PtCoNi2Si8 (R-3m), at 6 GPa; PBEsol+DMFT; linear specific heat coefficient γ: 4.81 mJ/(mol K²)
Sr2LaRh4Sb3 (P-4m2); r²SCAN; formation energy relative to the convex hull: 36 meV/atom; cohesive energy Ec: 4.53 eV atom⁻¹; Fermi-level density of states: 0.48 per eV per atom; bare linear specific-heat coefficient γb: 11.2 mJ/(mol K²); mass per unit volume: 7.79 g cm⁻³; formation enthalpy with spin-orbit coupling: -0.836 eV atom⁻¹
BaZn13 (Fm-3c); r²SCAN; formation energy relative to the convex hull: 0.0 meV/atom; cohesive energy Ec: 1.73 eV atom⁻¹; Fermi-level density of states: 0.15 per eV per atom; bare linear specific-heat coefficient γb: 5.0 mJ/(mol K²); mass per unit volume: 7.24 g cm⁻³
VCuGa2 (P4/mmm); r²SCAN; formation energy relative to the convex hull: 23 meV/atom; cohesive energy Ec: 3.78 eV atom⁻¹; Fermi-level density of states: 0.20 per eV per atom; bare linear specific-heat coefficient γb: 1.88 mJ/(mol K²); mass per unit volume: 7.82 g cm⁻³
Ti3Co5B2 (P4/mbm); r²SCAN; formation energy relative to the convex hull: 15 meV/atom; Fermi-level density of states: 0.37 per eV per atom; bare linear specific-heat coefficient γb: 8.8 mJ/(mol K²); mass per unit volume: 7.06 g cm⁻³
Hf5TiRh4 (P4/mmm); r²SCAN; formation energy relative to the convex hull: 41 meV/atom; cohesive energy Ec: 6.55 eV atom⁻¹; Fermi-level density of states: 0.63 per eV per atom; bare linear specific-heat coefficient γb: 14.9 mJ/(mol K²); mass per unit volume: 12.69 g cm⁻³; formation enthalpy with spin-orbit coupling: -0.734 eV atom⁻¹
Ru2CuZn9 (P4/mmm); r²SCAN; formation energy relative to the convex hull: 34 meV/atom; cohesive energy Ec: 2.60 eV atom⁻¹; Fermi-level density of states: 0.38 per eV per atom; bare linear specific-heat coefficient γb: 10.8 mJ/(mol K²); mass per unit volume: 8.84 g cm⁻³
thallium hexachloroplatinate (Tl2PtCl6) (Fm-3m); r2SCAN+rVV10; vibrational contribution to the entropy at 50 K: 84.6 J/(mol K); vibrational contribution to the entropy at 100 K: 171.9 J/(mol K); vibrational contribution to the entropy at 200 K: 295.2 J/(mol K); vibrational contribution to the entropy at 298 K: 376.2 J/(mol K); vibrational contribution to the entropy at 600 K: 528.3 J/(mol K); vibrational contribution to the entropy at 1000 K: 641.7 J/(mol K)
TiNiAl3 (P3m1), on the lattice of TiAgAl3; PBEsol+DMFT; linear specific heat coefficient γ: 12.785 mJ/(mol K²)
CrMoCN (P-3m1); PBEsol+DMFT; linear specific heat coefficient γ: 4.240 mJ/(mol K²)
BaPdSnBi (Cmcm); r2SCAN+rVV10; formation energy relative to the convex hull: 21 meV/atom; cohesive energy Ec: 3.97 eV atom⁻¹; Fermi-level density of states: 0.37 per eV per atom; bare linear specific-heat coefficient γb: 3.52 mJ/(mol K²); mass per unit volume: 8.18 g cm⁻³; formation enthalpy with spin-orbit coupling: -0.799 eV atom⁻¹
Rh2PtAl3 (P4/mmm); PBEsol+DMFT; linear specific heat coefficient γ: 7.812 mJ/(mol K²)
CoSn4 (P4/nbm), +1% equibiaxial strain in (001); PBEsol+DMFT; linear specific heat coefficient γ: 5.380 mJ/(mol K²)
melt-quenched amorphous nickel-copper-silicon-phosphorus (45 at.% Ni, 14 at.% Cu, 18 at.% Si and 23 at.% P); r²SCAN (remark: a learned potential made the glass); vibrational contribution to the entropy at 300 K: 3.37 k_B per atom; zero-point energy (ZPE): 42.0 meV/atom
HgZnSeS (R3m), element: Hg; r2SCAN, harmonic, at constant volume; CV(298 K) from r2SCAN harmonic phonons: 94.0 J/(mol K)
sulvanite-type Cu3VTe4 (P-43m); PET-OMAD-S (machine-learned potential); softest optical mode frequency at q = 0 (negative if unstable): 51.97 cm^-1; average linear thermal expansion coefficient at 300 K: 6.973 ppm/°C; Grüneisen constant γ at 300 K: 0.401; molar heat capacity at constant pressure and 300 K: 190.08 J/(mol K); entropy S at T = 298.15 K: 312.40 J/(mol K)
La5IrIn (P4/mmm); r²SCAN; formation energy relative to the convex hull: 65 meV/atom; cohesive energy Ec: 4.64 eV atom⁻¹; Fermi-level density of states: 1.10 per eV per atom; bare linear specific-heat coefficient γb: 18.20 mJ/(mol K²); mass per unit volume: 7.61 g cm⁻³; formation enthalpy with spin-orbit coupling: -0.465 eV atom⁻¹
SrCaMgAsBi (Cmc2_1); PET-OMAD-S (machine-learned potential); softest optical mode frequency at q = 0 (negative if unstable): 42.91 cm^-1; average linear thermal expansion coefficient at 300 K: 16.89 ppm/°C; Grüneisen constant γ at 300 K: 1.272; molar heat capacity at constant pressure and 300 K: 121.85 J/(mol K); entropy S at T = 298.15 K: 198.45 J/(mol K)
Rb2MnU2S6 (C2/m); r2SCAN+rVV10; formation energy relative to the convex hull: 38 meV/atom; cohesive energy Ec: 4.84 eV atom⁻¹; Fermi-level density of states: 0.20 per eV per atom; bare linear specific-heat coefficient γb: 5.2 mJ/(mol K²); mass per unit volume: 4.76 g cm⁻³; formation enthalpy with spin-orbit coupling: -1.608 eV atom⁻¹
Hf3Co4Si4 (Immm); r²SCAN; formation energy relative to the convex hull: 14 meV/atom; cohesive energy Ec: 5.89 eV atom⁻¹; Fermi-level density of states: 0.44 per eV per atom; bare linear specific-heat coefficient γb: 11.4 mJ/(mol K²); mass per unit volume: 9.73 g cm⁻³; formation enthalpy with spin-orbit coupling: -0.739 eV atom⁻¹
MgFe6Ge4(0001) (R-3m), slab thickness = 13.0 Å; PBEsol+DMFT; linear specific heat coefficient γ: 272.2 mJ/(mol K²)
Sc2S3 (C2/c); r²SCAN; constant-volume heat capacity at 50 K: 18.5 J/(mol K); constant-volume heat capacity at 100 K: 59.0 J/(mol K); constant-volume heat capacity at 200 K: 99.0 J/(mol K); constant-volume heat capacity at 298 K: 112.0 J/(mol K); constant-volume heat capacity at 600 K: 121.5 J/(mol K); constant-volume heat capacity at 1000 K: 123.5 J/(mol K)
Na2CrV2Se6 (C2/m); r²SCAN; formation energy relative to the convex hull: 28 meV/atom; cohesive energy Ec: 3.78 eV atom⁻¹; Fermi-level density of states: 0.28 per eV per atom; bare linear specific-heat coefficient γb: 7.2 mJ/(mol K²); mass per unit volume: 4.63 g cm⁻³
BaNiCo3O8 (R-3m); r2SCAN+U; constant-volume heat capacity at 50 K: 30 J/(mol K); constant-volume heat capacity at 100 K: 72 J/(mol K); constant-volume heat capacity at 200 K: 169 J/(mol K); constant-volume heat capacity at 298 K: 231 J/(mol K); constant-volume heat capacity at 600 K: 296 J/(mol K); constant-volume heat capacity at 1000 K: 313 J/(mol K)